With r2SCAN+rVV10, we obtain for Hg3MoO6 in No. 148 a unit cell volume (hexagonal axes, Z = 3) of 417.0 Å³.
Calculations on Mg9InAl2 in No. 123 with SevenNet-0 (machine-learned potential) yield a unit cell volume of 258.8 Å³ and a number of formula units Z of 1.
With r2SCAN+rVV10, we obtain for SrBi2Ta2O9 in No. 139 a unit cell volume (28 atoms) of 371.6 Å³ and a volume per atom of 13.27 Å³.
Calculations on V2SnO6 in No. 8 with MACE-MPA-0 (machine-learned potential) yield a unit cell volume of 212.0 Å³ and a number of formula units Z of 2.
Calculations on TmNi2Al3 in No. 191 with r²SCAN yield a unit cell volume (Z = 3) of 276.3 Å³.
With AM05, we obtain for SbTeI in No. 12 a unit cell volume (12 atoms) of 470.0 Å³.
With r2SCANh, we obtain for Mg2CdV2O8 in No. 14 a unit cell volume (Z = 4) of 666.1 Å³.
With r2SCAN+SOC, we obtain for HfZrCu2 in P4mm a unit cell volume of 67.88 Å³ and a number of atoms in the cell of 4.
With GGA-PBEsol, we obtain for HgZnSn2As4 in No. 82 a unit cell volume of 424.2 Å³ and a number of formula units Z of 2.
Calculations on NbPtS2Se2 in No. 6 with r2SCAN+D3(BJ) yield a unit cell volume (6 atoms) of 123.7 Å³ and a volume per atom of 20.61 Å³.
With r²SCAN, we obtain for RaTl in No. 63 a unit cell volume of 360.5 Å³, a number of formula units Z of 4 and a volume per atom of 45.06 Å³.
Calculations on LaBr2F in P63/mmc with r2SCAN+D3 yield a unit cell volume (8 atoms) of 216.2 Å³.
With LDA, we obtain for ordered BiSeI0.25Br0.5Cl0.25 in No. 8 a unit cell volume (24 atoms) of 734.5 Å³.
With GGA-PBEsol, we obtain for In4GeS3 in No. 139 a unit cell volume of 346.1 Å³ and a number of formula units Z of 2.
With GGA-PBEsol, we obtain for Pb5Ge6C in No. 6 a unit cell volume (Z = 1) of 293.6 Å³.
Calculations on BiSbS2F2 in Pmn21 with SevenNet-l3i5+D3(BJ) (machine-learned potential) yield a unit cell volume of 221.1 Å³ and a number of atoms in the cell of 12.
With r²SCAN, we obtain for CmTaO4 in No. 15 a unit cell volume (24 atoms) of 314.6 Å³.
With r2SCAN+rVV10, we obtain for PbSnS2 in Cm a unit cell volume of 201.8 Å³ and a number of formula units Z of 2.
Calculations on Na3Os2Sb5 in P1 with r²SCAN yield a unit cell volume (Z = 2) of 516.8 Å³.
With HSE, we obtain for CaZrSe2 in No. 194 a unit cell volume (Z = 2) of 179.6 Å³.
Calculations on Hf2ReS3Se3 in Cm with rVV10 yield a unit cell volume of 402.0 Å³, a number of atoms in the cell of 18 and a volume per atom of 22.34 Å³.
Calculations on Fe2O3 in No. 62 with GGA-PBE yield a unit cell volume of 345.6 Å³ and a number of formula units Z of 4.
With r²SCAN, we obtain for Ti6FeCo3Zn2 in No. 107 (remark: doubtful) a unit cell volume of 336.4 Å³, a number of formula units Z of 2 and a volume per atom of 14.01 Å³.
With PET-MAD-S 1.6 (machine-learned potential), we obtain for BiAsSe3 in No. 11 a unit cell volume (Z = 2) of 279.2 Å³ and a volume per atom of 27.92 Å³.